Computed values

| compound | symmetry | theory | result |
|---|---|---|---|
| hexagonal Ni₂SbTe₂ | P6₃/mmc | r2SCAN meta-GGA | unit-cell volume (10 atoms) 217.4 Å³ |
| InAlN2 | Pmn21 | PET-OMAD-S+D3(BJ) (machine-learned potential) | unit-cell volume 100.1 Å³; number of formula units Z 2; volume per atom 12.51 Å³ |